Crystal  Space group  System  Functional  Remark  Result
Mg2SbN  P2/m  -  r2SCAN  -  magnetization M 0.00 μB/atom
ordered In₀.₇₅Ga₀.₂₅P₀.₅Sb₀.₅  C2, monoclinic  +2% biaxial strain parallel to (100)  PBEsol  -  lowest zone-center optical phonon frequency (negative if imaginary) 50.35 cm^-1
cubic ZrMo₂(100) deposited on tetragonal Sr₂TiO₄(001)  -  -  r2SCAN+rVV10  this method failed a lab check: work of separation  work of separation 1.86 J/m^2
ordered La₅Sn₁.₅Ge₁.₅  P6̄2m, hexagonal  -  r2SCAN  -  volume per atom 32.5 A^3/atom
Y₂SiCl₂  P3̄m1, trigonal  -  r2SCAN+rVV10  -  convex hull distance ΔE_hull 0.0 meV per atom; cohesive energy Ec 5.09 eV per atom; mass per unit volume 3.53 g cm⁻³
K3GdSi2O7  P63/mcm  -  r2SCAN  -  single-axis rms displacement u_rms (K, 0 K) 0.062 Å; single-axis rms displacement u_rms (Gd, 0 K) 0.031 Å; single-axis rms displacement u_rms (Si, 0 K) 0.042 Å; single-axis rms displacement u_rms (O, 0 K) 0.066 Å
ordered Au₃Ga₀.₅Al₀.₅  I4/mmm, tetragonal  -  r2SCAN  -  reflectance at a wavelength of 450 nm 50 %; reflectance at a wavelength of 550 nm 63 %; reflectance at a wavelength of 633 nm 73 %; reflectance at a wavelength of 650 nm 74 %
α-Sn₂P₂O₇  -  -  r2SCAN  -  K0 26 GPa
AgMgUS₄  Imma, orthorhombic  -  r2SCAN  -  maximum sphere-projected spin moment 1.23 Bohr magnetons; energy difference E_non-AM − EAM between the most stable non-altermagnetic and altermagnetic orders -3.9 meV per magnetic atom
Sr₂ScNbO₆  I4/m, tetragonal  -  HSE06+BSE  -  electron–hole binding energy of the lowest direct excitonic state 0.610 eV; index of refraction at 589 nm (excitons included) 2.259
Sr₂Zn₂O₂SeS  P3m1, trigonal  nitrogen dopant on a selenium site  r2SCAN with HSE06 band edges  further charges may be stable  unpaired electron number in the q = 0 state 1; unpaired electron number in the q = -1 state 0.00
HgIn₂Te₂  P2₁/m, monoclinic  -  r2SCAN+rVV10  -  occupied Te 5s band centre relative to EF -11.45 eV; Te 5p orbital occupancy per atom 4.3; occupied Te 5p band centre relative to EF -3.04 eV